According to r2SCAN+rVV10, Lu$_3$S$_2$Se (P$\bar{3}$m1) has a total spin moment per formula unit of 0.00 μB.
According to r2SCAN+rVV10, LaCrO4 (P21/c) has a net moment of 1.00 μB/formula unit.
According to HSE, wadeite-type O$_9$Rb$_2$Si$_3$Ti has a net magnetic moment per formula unit of 0.00 μB.
According to r²SCAN, Ti5Mn7 (P-3m1) has a total spin moment of 7.57 μB per formula unit.
At the r2SCAN+rVV10 level, Rb3K2BaBr6 (C2/m) shows a total spin moment per formula unit of 0.00 μB.
At the r²SCAN level, CsF$_5$Te (Pnma) shows a total magnetic moment per formula unit of 0.00 μB.
At the r2SCAN+U level, A-site-ordered perovskite Cu$_3$Fe$_4$O$_{12}$Y shows a net magnetic moment of 0.00 μB per formula unit.
According to TASK, Al$_5$CuMn$_4$ (P4/mmm) (remark: other calculations of this phase find no net moment) has a total spin moment of 12.55 μB/formula unit.
According to r²SCAN, Mn$_2$O$_6$Pt (P4$_2$/mnm) has a magnetic moment per formula unit of 0.00 μB.
At the r2SCAN+rVV10 level, Cu2MnTe3 (P21/m) shows a net magnetic moment of 3.52 μB per formula unit.
According to r2SCAN+U, CuF$_6$HgRb$_2$ (I4/mmm) has a total magnetic moment per formula unit of 0.00 μB.
At the PBEsol+SOC level, S$_8$TiV$_2$Zr (C2/m) (remark: another spin order may be lower) shows a net moment of 1.94 μB per formula unit.
According to GGA-PBEsol, WVS4 (P-6m2) has a net moment of 0.45 μB/formula unit.
At the TM level, MnWFeB2 (Cmmm) (remark: other calculations of this phase find no net moment) shows a total spin moment per formula unit of 2.61 μB.
According to r²SCAN, Tb3Ni4Si4 (Immm) (remark: 4f moments left out) has a net moment of 0.00 μB per formula unit.
At the r2SCAN+rVV10 level, CoNi$_5$Se$_{12}$ (C2/m) shows a net magnetic moment of 0.00 μB/formula unit.